First-principles data

ordered MgBr₀.₅I₁.₅ (Pm) (+1.5% uniaxial strain along [010]) was studied in MACE-MPA-0+D3(BJ) (machine-learned potential), where its lowest zone-center optical phonon frequency (negative if imaginary) equals 61.77 cm-1.

LaAuGa2 (R-3m) (+3% biaxial strain in the (0001) plane, other dimensions held) was studied in HSE06, where its lowest zone-center optical phonon frequency (negative if imaginary) equals 62.01 cm-1.

Zn₄Cd₃Te₇ (R3m) was studied in r2SCAN, where its lowest zone-center optical phonon frequency (negative if imaginary) equals 18.59 cm-1, its lattice thermal conductivity (κ_xx + κ_yy + κ_zz)/3 at 300 K equals 4.524 W/(m K), its lattice contribution to the thermal conductivity normal to the c axis at 300 K equals 4.893 W/(m K), its lattice thermal conductivity in the c direction at 300 K equals 3.787 W/(m K) and its average lattice thermal conductivity of the isotopically pure crystal at 300 K equals 4.620 W/(m K).

MnTa₃ (Cmmm) was studied in PET-OMat-S (machine-learned potential), where its lowest zone-center optical phonon frequency (negative if imaginary) equals 75.36 cm-1.

Within vdW-DF2, KHI2 (R-3m) (remark: doubtful: it relaxed to a cell whose proportions differ from the given one's by over 8%) is found to have a lowest zone-center optical phonon frequency (negative if imaginary) of 42.10 cm-1.

MnCrB2 (Amm2) (on the lattice of WCrB2) was studied in HSE06 (remark: doubtful: the cells may be in different spin or electronic states, so their differences needn't come from the stated change), where its lowest zone-center optical phonon frequency (negative if imaginary) equals 215.0 cm-1.

Within HISS+SOC, BaPbSO6 (P312) is found to have a lowest zone-center optical phonon frequency (negative if imaginary) of 93.01 cm-1.

Within BEEF-vdW, RhMg₂ (I4/mcm) is found to have a lowest zone-center optical phonon frequency (negative if imaginary) of 95.16 cm-1.